DFT results

rhombohedral Pt2Te3 (0001)/full-Heusler Co2FeAl (111) stack
functional: r²SCAN+rVV10
ideal work of separation: 2.58 J m⁻²
d_min (film–substrate): 2.56 Å
Φ(Pt2Te3) − Φ(Co2FeAl): 0.61 eV